Simulation summary

Formula & Space group & System & Theory & Result & experimental value \\
\hline
AgCu2SbS4 & I-42m & - & DFT-r2SCAN & phonon entropy at 50 K 46.4 J/(mol K); phonon entropy at 100 K 112.0 J/(mol K); phonon entropy at 200 K 214.4 J/(mol K); phonon entropy at 298 K 285.6 J/(mol K); phonon entropy at 600 K 420.0 J/(mol K); phonon entropy at 1000 K 520.8 J/(mol K) & - \\
laihunite (Fe3Si2O8) & - & - & r2SCAN, harmonic, at constant volume & harmonic phonon specific heat C_ph at 298 K using the r2SCAN functional 228 J/(mol K) & - \\
Hf3Pd4Al & P4/mmm & - & DFT-r2SCAN & energy above the convex hull 86 meV atom⁻¹; cohesive energy (E_coh) 5.57 eV atom⁻¹; N(E_F) 0.63 per eV per atom; Sommerfeld parameter γ from the bare DOS at E_F 11.84 mJ/(mol K²); crystal density 12 g/cm3; formation energy with SOC -0.687 eV atom⁻¹ & - \\
CrMn6Al5 & Cmmm & - & DFT-r2SCAN & energy above the convex hull 17 meV atom⁻¹; cohesive energy (E_coh) 3.66 eV atom⁻¹; N(E_F) 0.49 per eV per atom; Sommerfeld parameter γ from the bare DOS at E_F 13.9 mJ/(mol K²); crystal density 5.23 g/cm3 & - \\
Ti2TaC3 & Immm & - & r2SCAN, quasi-harmonic to first order, at constant pressure, with the electrons' part, if any & heat capacity at constant pressure at 300 K (r2SCAN) 107.4 J/(mol K) & - \\
NH4HgCl2 & Cm & - & r2SCAN+rVV10 & energy above the convex hull 137 meV atom⁻¹; cohesive energy (E_coh) 2.77 eV atom⁻¹; N(E_F) 0.05 per eV per atom; Sommerfeld parameter γ from the bare DOS at E_F 1.04 mJ/(mol K²); crystal density 3.46 g/cm3; formation energy with SOC -0.570 eV atom⁻¹ & - \\
Sr7Al4Sn9 & Fmm2 & - & DFT-r2SCAN & energy above the convex hull 40 meV atom⁻¹; cohesive energy (E_coh) 3.35 eV atom⁻¹; N(E_F) 0.35 per eV per atom; Sommerfeld parameter γ from the bare DOS at E_F 16.6 mJ/(mol K²); crystal density 4.78 g/cm3; formation energy with SOC -0.539 eV atom⁻¹ & - \\
Ru4GeSi & P4/mmm & - & PBEsol+DMFT & Sommerfeld parameter γ 22.110 mJ/(mol K²) & - \\
Sc4Rh5Al & P4/mmm & - & DFT-r2SCAN & energy above the convex hull 33 meV atom⁻¹; cohesive energy (E_coh) 5.77 eV atom⁻¹; N(E_F) 0.23 per eV per atom; Sommerfeld parameter γ from the bare DOS at E_F 5.5 mJ/(mol K²); crystal density 7.55 g/cm3 & - \\
Na2Pd5AuHg10 & Immm & element: Na & a learned potential, harmonic, on a structure that the potential relaxed and DFT didn't & first phononic band gap edge ratio from a machine-learned interatomic potential (upper/lower, 1 when there is no gap) 1; zero-point vibrational energy (ZPVE) from a machine-learning interatomic potential 17.4 meV atom⁻¹; vibrational entropy at 298 K from a machine-learning potential 893 J/(mol K); average vibrational frequency of Na from a machine-learning potential 84 cm^-1; one-dimensional root-mean-square displacement of sodium at 298 K (MLIP) 0.268 Å & - \\
lithium niobate-type MgTiO3 & - & - & PET-OMAD-S (machine-learned potential) & softest optical mode frequency at q = 0 (negative if unstable) 221.0 cm^-1; average linear CTE at 300 K 10.95 ×10⁻⁶ K⁻¹; thermodynamic Grüneisen parameter γ_th at 300 K 1.774; heat capacity at 300 K under constant pressure 94.75 J/(mol K); entropy at 298.15 K 76.35 J/(mol K) & MgTiO3 (R-3): linear thermal expansion coefficient 9.2 10⁻⁶/K (313 to 673 K, commercial dielectric ceramic grade), heat capacity 91.19 J/(mol K) (298 K), standard entropy 74.52 J/(mol K) (298 K) \\
LaCo3Cu2 & P6/mmm & - & DFT-r2SCAN & energy above the convex hull 58 meV atom⁻¹; cohesive energy (E_coh) 4.36 eV atom⁻¹; N(E_F) 0.35 per eV per atom; Sommerfeld parameter γ from the bare DOS at E_F 4.92 mJ/(mol K²); crystal density 8.21 g/cm3 & - \\
hexagonal Cs2NaGaF6 & - & - & DFT-r2SCAN & Cv (T = 50 K) 68 J/(mol K); Cv (T = 100 K) 131 J/(mol K); Cv (T = 200 K) 197 J/(mol K); Cv (T = 298 K) 221 J/(mol K); Cv (T = 600 K) 242 J/(mol K); Cv (T = 1000 K) 247 J/(mol K) & - \\
rock-salt CaSe & - & - & PET-OMAD-S (machine-learned potential) & average linear CTE at 300 K 15.17 ×10⁻⁶ K⁻¹; thermodynamic Grüneisen parameter γ_th at 300 K 1.408; heat capacity at 300 K under constant pressure 48.56 J/(mol K); entropy at 298.15 K 70.66 J/(mol K) & heat capacity 11.5 cal/(mol K) (298.15 K), standard entropy 69.9 J/(mol K) (B1, 298 K) \\
Ca2AgGa3 & Cm & - & DFT-r2SCAN & energy above the convex hull 10 meV atom⁻¹; cohesive energy (E_coh) 3.12 eV atom⁻¹; N(E_F) 0.42 per eV per atom; Sommerfeld parameter γ from the bare DOS at E_F 6.00 mJ/(mol K²); crystal density 5.13 g/cm3 & - \\
CrNi2Pt & I-4m2 & - & DFT-r2SCAN & energy above the convex hull 76 meV atom⁻¹; cohesive energy (E_coh) 4.78 eV atom⁻¹; N(E_F) 0.96 per eV per atom; Sommerfeld parameter γ from the bare DOS at E_F 9.08 mJ/(mol K²); crystal density 12.3 g/cm3; formation energy with SOC -0.163 eV atom⁻¹ & - \\